Q: What does DFT (PBEsol) give for IrTe₅(010) surface in C2/m (8.1 Å thick film)?
A: The surface energy σ is 0.66 J/m^2.